DFT results

compound, space group, experimental value, functional, result
Cs3I2Cl, P-3m1, -, r²SCAN+rVV10, energy above hull 49 meV/atom; cohesive energy 3.03 eV/atom; density 3.75 g/cm³; formation energy with spin-orbit coupling -1.925 eV/atom
C6H13Cl2Fe2NO11, Cc, -, r²SCAN+U+rVV10, energy above hull 101 meV/atom; density 1.95 g/cm³
CaHCl3, P2_1/c, -, r²SCAN+rVV10, energy above hull 37 meV/atom; cohesive energy 3.60 eV/atom; density 2.33 g/cm³
V2AtBr5, C2, -, r²SCAN+U+rVV10, energy above hull 85 meV/atom; density 4.86 g/cm³; formation energy with spin-orbit coupling -0.876 eV/atom
C4H7N3O4S, P2_1/c, -, r²SCAN+rVV10, energy above hull 146 meV/atom; cohesive energy 4.55 eV/atom; density 1.86 g/cm³
NHS7, Pnma, "density = 2.01 g/cm³ (orthorhombic, 293 K)", r²SCAN+rVV10, energy above hull 103 meV/atom; cohesive energy 3.15 eV/atom; density 2.05 g/cm³
NpTl3I2Br6, C2/m, -, r²SCAN+U, energy above hull 80 meV/atom; density 5.38 g/cm³
Sr3Ba3As2P4, P-62m, -, r²SCAN+rVV10, energy above hull 11 meV/atom; cohesive energy 4.01 eV/atom; density 4.18 g/cm³
CoMn3P4O16, Pm, -, r²SCAN+U, energy above hull 27 meV/atom; density 3.68 g/cm³
NpCe2Cs3Te6, C2/m, -, r²SCAN+rVV10, energy above hull 0.0 meV/atom; cohesive energy 4.18 eV/atom; density 5.57 g/cm³; formation energy with spin-orbit coupling -1.560 eV/atom
CdAg2TlCl8, P2/m, -, r²SCAN+rVV10, energy above hull 21 meV/atom; cohesive energy 2.63 eV/atom; density 4.53 g/cm³; formation energy with spin-orbit coupling -0.907 eV/atom
AgTl5Br2Cl4, Amm2, -, r²SCAN+rVV10, energy above hull 90 meV/atom; cohesive energy 2.88 eV/atom; density 6.04 g/cm³; formation energy with spin-orbit coupling -0.883 eV/atom